Computed values

Co2NiAg3 (space group P3m1) by PBEsol => unit cell volume 82.26 Å³, number of formula units Z 1, volume per atom 13.71 Å³
NaLi3H4 (space group Pm-3m) by PW91 => unit cell volume (8 atoms) 79.41 Å³
InRb₂KF₄ (space group Pm) by LDA => unit-cell volume (8 atoms) 157.8 Å³
lanthanum fluoride selenide (LaSeF) (space group #166) by PBEsol => unit cell volume (hexagonal axes, Z = 6) 439.4 Å³, volume per atom 24.41 Å³
LuCuS2 (space group R-3m) by HSEsol => unit cell volume (hexagonal axes, 12 atoms) 215.3 Å³, volume per atom 17.94 Å³
KLi$_{4}$NBr$_{2}$ (space group #166) by r²SCAN => unit-cell volume (hexagonal axes) 437.9 Å³, number of atoms in the cell 24
Ba$_{2}$LaTi$_{3}$O$_{8}$ (space group #123) by MACE-MPA-0 (machine-learned potential) => volume of the unit cell (14 atoms) 191.4 Å³, volume per atom 13.67 Å³
Sr$_{3}$FeWMoO$_{9}$ (space group #99) by r²SCAN => unit cell volume 188.7 Å³, number of atoms in the cell 15, volume per atom 12.58 Å³
Lu3Pd3SbAs2 (space group P-62m) by PBEsol => unit cell volume 168.6 Å³, number of atoms in the cell 9
Ta$_{3}$Nb$_{2}$Rh (space group #123) by r²SCAN => conventional cell volume 103.5 Å³, number of atoms in the cell 6, volume per atom 17.25 Å³
TlCrCl$_{3}$ (space group #15) by r²SCAN+U+rVV10 => conventional cell volume 502.4 Å³, number of formula units Z 4
PbHg$_{2}$Zn$_{2}$Se$_{5}$ (space group #119) by HSEsol => cell volume V 549.5 Å³, number of atoms in the cell 20, volume per atom 27.47 Å³
Rb$_{3}$La$_{3}$HfS$_{8}$ (space group #166) by r²SCAN+rVV10 => unit cell volume (hexagonal axes, 45 atoms) 1384 Å³
cubic zirconium oxide by LAK => conventional cell volume (12 atoms) 135.4 Å³, volume per atom 11.29 Å³
Hf3SnS7Se (space group P3m1) by r²SCAN+D3(BJ) => unit-cell volume (Z = 1) 272.6 Å³, volume per atom 22.72 Å³
GdNiO$_{2}$ (space group #12) by r²SCAN+U => conventional cell volume 128.5 Å³, number of formula units Z 2, volume per atom 16.06 Å³
magnesium sulphide (MgS) (space group #186) by LDA => cell volume 262.1 Å³, number of formula units Z 6
Ga$_{2}$AsBi (space group #122) by SevenNet-l3i5 (machine-learned potential) => unit cell volume 456.0 Å³, number of formula units Z 4
PrNi3 (space group R-3m) by r²SCAN => cell volume V (hexagonal axes, Z = 9) 536.8 Å³
ScTiZn (space group P4/nmm) by BEEF-vdW => volume of the unit cell 111.3 Å³, number of formula units Z 2
Sr$_{3}$ZnN$_{2}$O (space group #123) by WC => unit cell volume (7 atoms) 126.4 Å³, volume per atom 18.06 Å³
niobium metal (Nb) by LDA => unit-cell volume (2 atoms) 34.22 Å³
Tl$_{2}$ScInSe$_{4}$ (space group #121) by r²SCAN+rVV10 => unit-cell volume 443.2 Å³, number of atoms in the cell 16
HfTi$_{4}$N$_{5}$ (space group #71) by GFN1-xTB (tight binding) => volume of the conventional unit cell 186.9 Å³, number of formula units Z 2, volume per atom 9.345 Å³